Simulation summary

RhLiRb2Br6 in P-3m1 / PET-MAD-S 1.6 (machine-learned potential) / conventional cell volume 299.5 Å³ / number of formula units Z 1
AlBNSb in P3m1 / DFT (LDA) / cell volume (Z = 1) 56.41 Å³ / volume per atom 14.10 Å³
double perovskite In2MnNiO6 / r2SCAN+U / unit cell volume (Z = 2) 208.2 Å³
Ga2Pt2MgBa in C2/m / MACE-MPA-0 (machine-learned potential) / unit cell volume 263.4 Å³ / number of atoms in the cell 12
Zn2SrO3 in Immm / MACE-MPA-0 (machine-learned potential) / volume of the unit cell 154.3 Å³ / number of atoms in the cell 12
Ni3Au3Sn2 in Amm2 / PET-OMat-S (machine-learned potential) (remark: doubtful: it relaxed to a cell whose proportions differ from the given one's by over 8%) / unit-cell volume (Z = 2) 271.6 Å³ / volume per atom 16.97 Å³
RuCoFeGe in R3m / DFT-r2SCAN / volume of the unit cell (hexagonal axes, Z = 3) 150.2 Å³
WTaGe in P3m1 / DFT-PBEsol / unit cell volume 50.80 Å³ / number of formula units Z 1 / volume per atom 16.93 Å³
wurtzite InAs / DFT-PBEsol / volume of the conventional unit cell 112.8 Å³ / number of formula units Z 2 / volume per atom 28.21 Å³
Mo2WZrN4 in P2/m / DFT-PBEsol / volume of the conventional unit cell 82.62 Å³ / number of formula units Z 1
RhCs2H5 in Cmcm / DFT-r2SCAN / cell volume (32 atoms) 735.4 Å³
NbScO4 in Pnc2 / DFT-r2SCAN / volume of the conventional unit cell 140.1 Å³ / number of atoms in the cell 12 / volume per atom 11.68 Å³
Al2ZnGeN4 in I-42m / N12 / volume of the unit cell 170.1 Å³ / number of atoms in the cell 16 / volume per atom 10.63 Å³
V2CGe in P63/mmc / DFT-r2SCAN / volume of the unit cell 93.91 Å³ / number of atoms in the cell 8
P in P42/mnm / vdW-DF3-opt1 / volume of the conventional unit cell (4 atoms) 69.48 Å³ / volume per atom 17.37 Å³
ZnBr2 in Ibam / HSE06+D3 / volume of the unit cell 359.9 Å³ / number of atoms in the cell 12